Computed values

- FeCa<sub>2</sub>TeO<sub>6</sub> (P-1): r2SCAN+U energy offset ΔE to the next same-spin valence band 1.05 eV
- PuAuFrSe<sub>3</sub> (Cmcm): r2SCAN+rVV10 energy offset ΔE to the next same-spin valence band 0.13 eV
- Pa<sub>2</sub>NiO<sub>6</sub> (Pnnm): r2SCAN+U energy offset ΔE to the next same-spin valence band 0.00 eV
- UBi<sub>2</sub>Rb<sub>3</sub>Te<sub>6</sub> (C2/m): r2SCAN+rVV10 energy offset ΔE to the next same-spin valence band 0.04 eV
- CsFeCl<sub>3</sub>·2H<sub>2</sub>O (Pcca): r2SCAN+U energy offset ΔE to the next same-spin valence band 0.00 eV
- Re<sub>2</sub>K<sub>3</sub>OBr<sub>10</sub> (I422): r2SCAN+rVV10 energy offset ΔE to the next same-spin valence band 0.39 eV